DFT results

HSE06+SOC run on BaMg₅Sb₄ in P3̄m1, electrons in the conduction band finished: 300 K Seebeck coefficient when doped to 1e+18 carriers per cubic centimeter = -477 μV/K, 300 K Seebeck coefficient when doped to 1e+19 carriers per cubic centimeter = -282 μV/K, 300 K Seebeck coefficient when doped to 1e+20 carriers per cubic centimeter = -113 μV/K, 300 K Seebeck coefficient when doped to 1e+21 carriers per cubic centimeter = -25 μV/K
r2SCAN+SOC run on Rh₂Se₄Zn in Fd3̄m, hole-type charge carriers (remark: The undoped crystal's own electrons and holes change the coefficient by 10 μV/K or more up to 10¹⁹ per cm³ at 600 K and up to 10²⁰ at 900 K, and the second set's often at heavier doping and lower temperature too. Those values, of which some even have their sign reversed, hang on the gap, and on giving electrons and holes the same relaxation time. r2SCAN usually makes a gap too narrow. HSE06 gives these bands a gap of 1.17 eV) finished: 300 K Seebeck coefficient when doped to 1e+18 carriers per cubic centimeter = 726 μV/K, 300 K Seebeck coefficient when doped to 1e+19 carriers per cubic centimeter = 528 μV/K, 300 K Seebeck coefficient when doped to 1e+20 carriers per cubic centimeter = 332 μV/K, 300 K Seebeck coefficient when doped to 1e+21 carriers per cubic centimeter = 148 μV/K
r2SCAN+SOC run on CaSnO3 in R-3, electrons finished: 300 K Seebeck coefficient when doped to 1e+18 carriers per cubic centimeter = -373 μV/K, 300 K Seebeck coefficient when doped to 1e+19 carriers per cubic centimeter = -186 μV/K, 300 K Seebeck coefficient when doped to 1e+20 carriers per cubic centimeter = -55 μV/K
HSE06+SOC run on F₆GaInMg in P312, electrons in the conduction band finished: 300 K Seebeck coefficient when doped to 1e+18 carriers per cubic centimeter = -571 μV/K, 300 K Seebeck coefficient when doped to 1e+19 carriers per cubic centimeter = -375 μV/K, 300 K Seebeck coefficient when doped to 1e+20 carriers per cubic centimeter = -192 μV/K, 300 K Seebeck coefficient when doped to 1e+21 carriers per cubic centimeter = -60 μV/K
HSE06+SOC run on Ag₂F₈Zn₃ in C2/m, electrons in the conduction band finished: 300 K Seebeck coefficient when doped to 1e+18 carriers per cubic centimeter = -406 μV/K, 300 K Seebeck coefficient when doped to 1e+19 carriers per cubic centimeter = -215 μV/K, 300 K Seebeck coefficient when doped to 1e+20 carriers per cubic centimeter = -69 μV/K
HSE06+SOC run on Zr3O3N2 in Cmcm, electrons finished: 300 K Seebeck coefficient when doped to 1e+18 carriers per cubic centimeter = -557 μV/K, 300 K Seebeck coefficient when doped to 1e+19 carriers per cubic centimeter = -361 μV/K, 300 K Seebeck coefficient when doped to 1e+20 carriers per cubic centimeter = -180 μV/K, 300 K Seebeck coefficient when doped to 1e+21 carriers per cubic centimeter = -57 μV/K
HSE06+SOC run on Ag₂GeS₂Te in Imm2, electrons in the conduction band finished: 300 K Seebeck coefficient when doped to 1e+18 carriers per cubic centimeter = -283 μV/K, 300 K Seebeck coefficient when doped to 1e+19 carriers per cubic centimeter = -132 μV/K, 300 K Seebeck coefficient when doped to 1e+20 carriers per cubic centimeter = -98 μV/K, 300 K Seebeck coefficient when doped to 1e+21 carriers per cubic centimeter = -25 μV/K
HSE06+SOC run on Ba₂Ge₂MgO₇ in P4̄2₁m, electrons in the conduction band finished: 300 K Seebeck coefficient when doped to 1e+18 carriers per cubic centimeter = -380 μV/K, 300 K Seebeck coefficient when doped to 1e+19 carriers per cubic centimeter = -191 μV/K, 300 K Seebeck coefficient when doped to 1e+20 carriers per cubic centimeter = -57 μV/K
HSE06+SOC run on Hg2(H4TeO6)(H6TeO6)·2H2O in P-1, holes finished: 300 K Seebeck coefficient when doped to 1e+18 carriers per cubic centimeter = 661 μV/K, 300 K Seebeck coefficient when doped to 1e+19 carriers per cubic centimeter = 463 μV/K, 300 K Seebeck coefficient when doped to 1e+20 carriers per cubic centimeter = 271 μV/K, 300 K Seebeck coefficient when doped to 1e+21 carriers per cubic centimeter = 98 μV/K
r2SCAN+SOC run on Ga3AsTeSe2 in Cm, holes (remark: The undoped crystal's own electrons and holes change the coefficient by 10 μV/K or more up to 10¹⁸ per cm³ at 600 K and up to 10¹⁹ at 900 K, and the second set's often at heavier doping and lower temperature too. Those values, of which some even have their sign reversed, hang on the gap, and on giving electrons and holes the same relaxation time. r2SCAN usually makes a gap too narrow. HSE06 gives these bands a gap of 0.85 eV) finished: 300 K Seebeck coefficient when doped to 1e+18 carriers per cubic centimeter = 455 μV/K, 300 K Seebeck coefficient when doped to 1e+19 carriers per cubic centimeter = 264 μV/K, 300 K Seebeck coefficient when doped to 1e+20 carriers per cubic centimeter = 110 μV/K, 300 K Seebeck coefficient when doped to 1e+21 carriers per cubic centimeter = 26 μV/K
HSE06+SOC run on I₄InLiO₁₂ in P1̄, electrons in the conduction band finished: 300 K Seebeck coefficient when doped to 1e+18 carriers per cubic centimeter = -572 μV/K, 300 K Seebeck coefficient when doped to 1e+19 carriers per cubic centimeter = -374 μV/K, 300 K Seebeck coefficient when doped to 1e+20 carriers per cubic centimeter = -186 μV/K, 300 K Seebeck coefficient when doped to 1e+21 carriers per cubic centimeter = -50 μV/K
HSE06+SOC run on AlCl₃ in C2/m, hole-type charge carriers finished: 300 K Seebeck coefficient when doped to 1e+18 carriers per cubic centimeter = 610 μV/K, 300 K Seebeck coefficient when doped to 1e+19 carriers per cubic centimeter = 414 μV/K, 300 K Seebeck coefficient when doped to 1e+20 carriers per cubic centimeter = 238 μV/K, 300 K Seebeck coefficient when doped to 1e+21 carriers per cubic centimeter = 131 μV/K
r2SCAN+SOC run on zinc-blende CdTe in F-43m, holes (remark: The undoped crystal's own electrons and holes change the coefficient by 10 μV/K or more up to 10¹⁸ per cm³ at 900 K, and the second set's often at heavier doping and lower temperature too. Those values hang on the gap, and on giving electrons and holes the same relaxation time. r2SCAN usually makes a gap too narrow. HSE06 gives these bands a gap of 1.28 eV) finished: 300 K Seebeck coefficient when doped to 1e+18 carriers per cubic centimeter = 468 μV/K, 300 K Seebeck coefficient when doped to 1e+19 carriers per cubic centimeter = 274 μV/K, 300 K Seebeck coefficient when doped to 1e+20 carriers per cubic centimeter = 108 μV/K, 300 K Seebeck coefficient when doped to 1e+21 carriers per cubic centimeter = 32 μV/K
r2SCAN+SOC run on As₂Se₂Te in R3̄m, hole-type charge carriers (remark: The undoped crystal's own electrons and holes change the coefficient by 10 μV/K or more up to 10¹⁹ per cm³ at 600 K and up to 10²⁰ at 900 K, and the second set's often at heavier doping and lower temperature too. Those values, of which some even have their sign reversed, hang on the gap, and on giving electrons and holes the same relaxation time. r2SCAN usually makes a gap too narrow. HSE06 gives these bands a gap of 0.52 eV) finished: 300 K Seebeck coefficient when doped to 1e+18 carriers per cubic centimeter = 516 μV/K, 300 K Seebeck coefficient when doped to 1e+19 carriers per cubic centimeter = 325 μV/K, 300 K Seebeck coefficient when doped to 1e+20 carriers per cubic centimeter = 154 μV/K, 300 K Seebeck coefficient when doped to 1e+21 carriers per cubic centimeter = 56 μV/K
r2SCAN+SOC run on Au₃CsS₂ in P3̄m1, hole-type charge carriers finished: 300 K Seebeck coefficient when doped to 1e+18 carriers per cubic centimeter = 501 μV/K, 300 K Seebeck coefficient when doped to 1e+19 carriers per cubic centimeter = 305 μV/K, 300 K Seebeck coefficient when doped to 1e+20 carriers per cubic centimeter = 129 μV/K, 300 K Seebeck coefficient when doped to 1e+21 carriers per cubic centimeter = 37 μV/K
r2SCAN+SOC run on BiNO₅Sr in Cm, electrons in the conduction band finished: 300 K Seebeck coefficient when doped to 1e+18 carriers per cubic centimeter = -628 μV/K, 300 K Seebeck coefficient when doped to 1e+19 carriers per cubic centimeter = -430 μV/K, 300 K Seebeck coefficient when doped to 1e+20 carriers per cubic centimeter = -240 μV/K, 300 K Seebeck coefficient when doped to 1e+21 carriers per cubic centimeter = -92 μV/K
r2SCAN+SOC run on trigonal F₆GeK₂, hole-type charge carriers (remark: The holes are so heavy that they may hop rather than move in bands, which the calculation assumes) finished: 300 K Seebeck coefficient when doped to 1e+18 carriers per cubic centimeter = 888 μV/K, 300 K Seebeck coefficient when doped to 1e+19 carriers per cubic centimeter = 690 μV/K, 300 K Seebeck coefficient when doped to 1e+20 carriers per cubic centimeter = 492 μV/K, 300 K Seebeck coefficient when doped to 1e+21 carriers per cubic centimeter = 293 μV/K
HSE06+SOC run on CuLaMgSe₃ in P2₁/m, hole-type charge carriers finished: 300 K Seebeck coefficient when doped to 1e+18 carriers per cubic centimeter = 533 μV/K, 300 K Seebeck coefficient when doped to 1e+19 carriers per cubic centimeter = 338 μV/K, 300 K Seebeck coefficient when doped to 1e+20 carriers per cubic centimeter = 163 μV/K, 300 K Seebeck coefficient when doped to 1e+21 carriers per cubic centimeter = 31 μV/K
HSE06+SOC run on orthorhombic LaS₂, electrons in the conduction band finished: 300 K Seebeck coefficient when doped to 1e+18 carriers per cubic centimeter = -374 μV/K, 300 K Seebeck coefficient when doped to 1e+19 carriers per cubic centimeter = -187 μV/K, 300 K Seebeck coefficient when doped to 1e+20 carriers per cubic centimeter = -54 μV/K
hybrid DFT (HSE06) run on CaO₁₁Ti₅ in Pnma, hole-type charge carriers (remark: The holes are so heavy that they may hop rather than move in bands, which the calculation assumes) finished: 300 K Seebeck coefficient when doped to 1e+18 carriers per cubic centimeter = 742 μV/K, 300 K Seebeck coefficient when doped to 1e+19 carriers per cubic centimeter = 544 μV/K, 300 K Seebeck coefficient when doped to 1e+20 carriers per cubic centimeter = 345 μV/K, 300 K Seebeck coefficient when doped to 1e+21 carriers per cubic centimeter = 139 μV/K
r2SCAN+SOC run on C2H2BrN3Zn in P21/c, electrons finished: 300 K Seebeck coefficient when doped to 1e+18 carriers per cubic centimeter = -695 μV/K, 300 K Seebeck coefficient when doped to 1e+19 carriers per cubic centimeter = -497 μV/K, 300 K Seebeck coefficient when doped to 1e+20 carriers per cubic centimeter = -301 μV/K, 300 K Seebeck coefficient when doped to 1e+21 carriers per cubic centimeter = -116 μV/K
r2SCAN+SOC run on Sc(H2PO4)3 in R3c, electrons (remark: The electrons are so heavy that they may hop rather than move in bands, which the calculation assumes) finished: 300 K Seebeck coefficient when doped to 1e+18 carriers per cubic centimeter = -761 μV/K, 300 K Seebeck coefficient when doped to 1e+19 carriers per cubic centimeter = -563 μV/K, 300 K Seebeck coefficient when doped to 1e+20 carriers per cubic centimeter = -365 μV/K, 300 K Seebeck coefficient when doped to 1e+21 carriers per cubic centimeter = -169 μV/K
HSE06+SOC run on orthorhombic BaSi2 in Pnma, holes finished: 300 K Seebeck coefficient when doped to 1e+18 carriers per cubic centimeter = 476 μV/K, 300 K Seebeck coefficient when doped to 1e+19 carriers per cubic centimeter = 282 μV/K, 300 K Seebeck coefficient when doped to 1e+20 carriers per cubic centimeter = 117 μV/K, 300 K Seebeck coefficient when doped to 1e+21 carriers per cubic centimeter = 49 μV/K
HSE06+SOC run on AlGaSe₃TeZn in P1, electrons in the conduction band finished: 300 K Seebeck coefficient when doped to 1e+18 carriers per cubic centimeter = -293 μV/K, 300 K Seebeck coefficient when doped to 1e+19 carriers per cubic centimeter = -134 μV/K, 300 K Seebeck coefficient when doped to 1e+20 carriers per cubic centimeter = -84 μV/K, 300 K Seebeck coefficient when doped to 1e+21 carriers per cubic centimeter = -38 μV/K
r2SCAN+SOC run on Li₄O₅W in P1̄, hole-type charge carriers finished: 300 K Seebeck coefficient when doped to 1e+18 carriers per cubic centimeter = 765 μV/K, 300 K Seebeck coefficient when doped to 1e+19 carriers per cubic centimeter = 566 μV/K, 300 K Seebeck coefficient when doped to 1e+20 carriers per cubic centimeter = 369 μV/K, 300 K Seebeck coefficient when doped to 1e+21 carriers per cubic centimeter = 176 μV/K
r2SCAN+SOC run on BiO₆SbSr₂ in C2/m, hole-type charge carriers finished: 300 K Seebeck coefficient when doped to 1e+18 carriers per cubic centimeter = 618 μV/K, 300 K Seebeck coefficient when doped to 1e+19 carriers per cubic centimeter = 420 μV/K, 300 K Seebeck coefficient when doped to 1e+20 carriers per cubic centimeter = 226 μV/K, 300 K Seebeck coefficient when doped to 1e+21 carriers per cubic centimeter = 62 μV/K
HSE06+SOC run on tetragonal BaO₂, hole-type charge carriers finished: 300 K Seebeck coefficient when doped to 1e+18 carriers per cubic centimeter = 717 μV/K, 300 K Seebeck coefficient when doped to 1e+19 carriers per cubic centimeter = 519 μV/K, 300 K Seebeck coefficient when doped to 1e+20 carriers per cubic centimeter = 325 μV/K, 300 K Seebeck coefficient when doped to 1e+21 carriers per cubic centimeter = 157 μV/K
r2SCAN+SOC run on BaCaCr₂O₈ in P3̄m1, electrons in the conduction band finished: 300 K Seebeck coefficient when doped to 1e+18 carriers per cubic centimeter = -765 μV/K, 300 K Seebeck coefficient when doped to 1e+19 carriers per cubic centimeter = -567 μV/K, 300 K Seebeck coefficient when doped to 1e+20 carriers per cubic centimeter = -369 μV/K, 300 K Seebeck coefficient when doped to 1e+21 carriers per cubic centimeter = -178 μV/K
r2SCAN+SOC run on weberite-type La3TaO7 in Cmcm, holes finished: 300 K Seebeck coefficient when doped to 1e+18 carriers per cubic centimeter = 627 μV/K, 300 K Seebeck coefficient when doped to 1e+19 carriers per cubic centimeter = 429 μV/K, 300 K Seebeck coefficient when doped to 1e+20 carriers per cubic centimeter = 235 μV/K, 300 K Seebeck coefficient when doped to 1e+21 carriers per cubic centimeter = 80 μV/K
r2SCAN+SOC run on AsGeS in Pnna, electrons in the conduction band finished: 300 K Seebeck coefficient when doped to 1e+18 carriers per cubic centimeter = -537 μV/K, 300 K Seebeck coefficient when doped to 1e+19 carriers per cubic centimeter = -342 μV/K, 300 K Seebeck coefficient when doped to 1e+20 carriers per cubic centimeter = -170 μV/K, 300 K Seebeck coefficient when doped to 1e+21 carriers per cubic centimeter = -60 μV/K
HSE06+SOC run on CaCu4As2 in R-3m, electrons finished: 300 K Seebeck coefficient when doped to 1e+18 carriers per cubic centimeter = -12 μV/K, 300 K Seebeck coefficient when doped to 1e+19 carriers per cubic centimeter = -12 μV/K, 300 K Seebeck coefficient when doped to 1e+20 carriers per cubic centimeter = -12 μV/K, 300 K Seebeck coefficient when doped to 1e+21 carriers per cubic centimeter = -7 μV/K
HSE06+SOC run on AgPS in Pnma, electrons in the conduction band finished: 300 K Seebeck coefficient when doped to 1e+18 carriers per cubic centimeter = -576 μV/K, 300 K Seebeck coefficient when doped to 1e+19 carriers per cubic centimeter = -377 μV/K, 300 K Seebeck coefficient when doped to 1e+20 carriers per cubic centimeter = -182 μV/K, 300 K Seebeck coefficient when doped to 1e+21 carriers per cubic centimeter = -41 μV/K